{"formula": "ordered CdTe0.5Se0.5", "sg": "#8", "xc": "bond-order (force field)", "formation energy referenced to the P63mc phases of CdSe and CdTe [meV per atom]": 11.22}